## rhombohedral LiInC2O6 (No. 148)
r2SCAN results
energy above the convex hull: 0.0 meV/atom
cohesive energy per atom: 5.38 eV per atom
ρ_calc: 4.05 g/cc